First-principles data

YGdAl4 (F-43m) was studied in AM05+U, where its magnetic moment equals 1.26 μB per atom. K2InPu3O12 (C2) was studied in r²SCAN, where its magnetic moment equals 0.28 μB per atom. Si1 Sn1 Te6 Y2 (Cmc21) was studied in r2SCAN+rVV10, where its magnetic moment equals 0.00 μB per atom. Within r2SCAN+rVV10, Au1 Ba1 Cr1 Te3 (P21/m) is found to have a magnetic moment of 0.00 μB per atom.